Calculated properties

| Crystal | Symmetry | Theory | Result |
|---|---|---|---|
| Sn$_2$STe | Cm, #8 | GGA-PBEsol | volume of the conventional unit cell 217.2 Å³; number of formula units Z 2 |
| CsRbK$_4$Te$_2$H$_2$ | I4/mmm, #139 | GGA-PBEsol | volume of the conventional unit cell 645.3 Å³; number of formula units Z 2 |
| Be$_3$SiAs$_2$Se$_2$ | P$\bar{4}$m2, #115 | r²SCAN | volume of the conventional unit cell 289.3 Å³; number of atoms in the cell 16 |
| Y$_2$SeO$_5$ | Aem2, #39 | r2SCAN+D3(BJ) | volume of the conventional unit cell (64 atoms) 911.0 Å³ |
| NbFeCo$_3$Cu$_3$ | P$\bar{4}$m2, #115 | PET-OMat-S (machine-learned potential) | volume of the conventional unit cell 96.71 Å³; number of formula units Z 1 |
| LiSrP | P$\bar{6}$m2, #187 | GGA-PBEsol | volume of the conventional unit cell 65.40 Å³; number of formula units Z 1; volume per atom 21.80 Å³ |
| Yb$_2$SiS$_4$ | P2$_1$/m, #11 | r²SCAN | volume of the conventional unit cell (14 atoms) 302.4 Å³; volume per atom 21.60 Å³ |
| rhombohedral KNbO3 | R3m | MACE-MPA-0 (machine-learned potential) | volume of the conventional unit cell (hexagonal axes) 205.9 Å³; number of atoms in the cell 15 |
| GaAlSe$_3$ | R3c, #161 | GGA-PBEsol | volume of the conventional unit cell (hexagonal axes, Z = 6) 624.6 Å³ |
| LuAlO3 | R3c | MACE-MPA-0 (machine-learned potential) | volume of the conventional unit cell (hexagonal axes, 30 atoms) 307.3 Å³ |
| C$_4$H$_8$N$_2$O$_4$ | C2/m, #12 | HSE06+D3 | volume of the conventional unit cell (Z = 2) 332.6 Å³ |
| MgSO | R3 | PBE+D3(BJ) | volume of the conventional unit cell (hexagonal axes) 477.8 Å³; number of formula units Z 12 |
| Cu$_2$Mg$_2$O$_3$ | Pmm2, #25 | r²SCAN | volume of the conventional unit cell (77 atoms) 779.2 Å³ |
| antifluorite sodium telluride | - | vdW-DF3-opt2 | volume of the conventional unit cell 381.5 Å³; number of atoms in the cell 12 |
| CuGa5O8 | F-43m | r2SCAN+U | volume of the conventional unit cell (Z = 4) 576.8 Å³; volume per atom 10.30 Å³ |
| Ba$_2$SrTi$_2$O$_7$ | I4/mmm, #139 | r2SCAN+rVV10 | volume of the conventional unit cell (24 atoms) 329.3 Å³ |